DFT results

1. cubic V6PdGa (#200): DFT-r2SCAN average DOS within approximately ±0.2 eV of the Fermi level 1.257 states/eV per atom, spin polarisation near the Fermi level 29.00 %, largest local spin magnetic moment μ_spin 0.306 μB
2. La4PdAg3 (P4/mmm), (110) surface, 10.6 Å film: DFT-PBEsol (remark: doubtful) average DOS within approximately ±0.2 eV of the Fermi level 1.043 states/eV per atom
3. trigonal V2Fe (#164), at p = 2.5 GPa: HISS average DOS within approximately ±0.2 eV of the Fermi level 0.221 states/eV per atom
4. orthorhombic CoMo3 (#71), +0.5% [001] uniaxial strain: DFT-r2SCAN average DOS within approximately ±0.2 eV of the Fermi level 0.743 states/eV per atom, mean magnitude of the group velocity on the Fermi surface 4.571 10⁵ m/s, spin polarisation near the Fermi level 6.56 %, largest local spin magnetic moment μ_spin 1.861 μB
5. alpha-TiAu: optB88-vdW average DOS within approximately ±0.2 eV of the Fermi level 0.531 states/eV per atom, mean magnitude of the group velocity on the Fermi surface 4.116 10⁵ m/s
6. NiAs-type titanium monoselenide: BEEF-vdW average DOS within approximately ±0.2 eV of the Fermi level 0.653 states/eV per atom, mean magnitude of the group velocity on the Fermi surface 2.313 10⁵ m/s
7. tetragonal ruthenium monosilicide (#129), fixed PtSi cell: r2SCAN+SOC average DOS within approximately ±0.2 eV of the Fermi level 0.675 states/eV per atom, largest local spin magnetic moment μ_spin 0.703 μB, maximum absolute site-resolved orbital moment m_orb 0.005 μB
8. (110)-oriented cubic MgPtAs surface (#216), 12.8 Å thick film: DFT-r2SCAN average DOS within approximately ±0.2 eV of the Fermi level 0.414 states/eV per atom
9. tetragonal YHf2Al4 (#139), +1.6% biaxial (001) strain at constant perpendicular cell length: DFT (LDA) average DOS within approximately ±0.2 eV of the Fermi level 0.847 states/eV per atom
10. (10-10)-oriented hexagonal ZrCuAl surface (#189), 11.3 Å thick film: HSEsol average DOS within approximately ±0.2 eV of the Fermi level 0.624 states/eV per atom
11. tetragonal VCu6In (#123): DFT-PBEsol (remark: not the ground state) average DOS within approximately ±0.2 eV of the Fermi level 0.579 states/eV per atom, spin polarisation near the Fermi level 21.01 %, Voigt–Reuss–Hill shear modulus 47.61 GPa, isotropic Young's modulus in the Voigt–Reuss–Hill (VRH) scheme 128.7 GPa, c11 186.0 GPa, c12 113.6 GPa
12. rhombohedral IrRu3Ge4 (#146): DFT (LDA) average DOS within approximately ±0.2 eV of the Fermi level 0.708 states/eV per atom
13. cubic WMo2 (#227), fixed WCr2 cell: optB86b-vdW average DOS within approximately ±0.2 eV of the Fermi level 0.950 states/eV per atom
14. orthorhombic ZrW2C3 (#71): DFT-PBEsol average DOS within approximately ±0.2 eV of the Fermi level 0.437 states/eV per atom
15. (010)-oriented orthorhombic ZrNb2C3 surface (#71), 6.8 Å thick film: optB88-vdW average DOS within approximately ±0.2 eV of the Fermi level 0.267 states/eV per atom
16. cubic Lu4NO3 (#221): DFT-PBEsol average DOS within approximately ±0.2 eV of the Fermi level 0.301 states/eV per atom, Voigt–Reuss–Hill shear modulus 105.3 GPa, isotropic Young's modulus in the Voigt–Reuss–Hill (VRH) scheme 262.2 GPa, c11 380.4 GPa, c12 66.98 GPa, c44 80.25 GPa